First-principles data

r²SCAN gives Sr6Pd2N (space group P21/c) an energy above hull of 29 meV/atom, a cohesive energy of 3.15 eV/atom, a states at Fermi level of 0.48 per eV per atom, an unenhanced Sommerfeld coefficient of 10.17 mJ/(mol K²) and a density of 4.27 g/cm³. r2SCAN+rVV10 gives C0.74H0.26 glass (2.023 g/cc) (remark: a learned potential made the glass) a vibrational entropy at 300 K of 0.657 k_B per atom and a zero-point energy of 203 meV/atom. r2SCAN+rVV10 gives Al0.71La0.15Ba0.14O0.84N0.39 glass (remark: a learned potential made the glass) a vibrational entropy at 300 K of 2.12 k_B per atom and a zero-point energy of 79.0 meV/atom. PET-MAD, anharmonic (SCPH), at 300 K, on a structure that the potential relaxed and DFT didn't predicts that Ta2O2(Se2O5)(SeO3)2 (space group Pc, #7) (temperature: 300) has a volume at 300 K by SCPH in a learned potential of 14.50 Å³ per atom and a vibrational entropy at 300 K by SCPH in a learned potential of 416 J/(mol K). r2SCAN+rVV10 gives Ba4As (space group Cm, #8) an energy above hull of 50 meV/atom, a cohesive energy of 3.03 eV/atom, a states at Fermi level of 0.41 per eV per atom, an unenhanced Sommerfeld coefficient of 4.80 mJ/(mol K²) and a density of 4.15 g/cm³. r²SCAN gives amorphous Ca40Zr40Cu20 (remark: a learned potential made the glass; the alloy has partly unmixed) a states at Fermi level of 0.99 per eV per atom and a bare Sommerfeld coefficient of 2.8 ×10⁻⁴ k_B/K per atom. PBEsol+DMFT gives LaRh2Zn3 (space group P6/mmm) an electronic heat capacity coefficient γ of 8.268 mJ/(mol K²). r2SCAN+rVV10 gives Ta2O5-HfO2-Y2O3 glass (molar ratio 33.3:48.5:18.2) (remark: a learned potential made the glass) a vibrational entropy at 300 K of 2.47 k_B per atom and a zero-point energy of 68.1 meV/atom.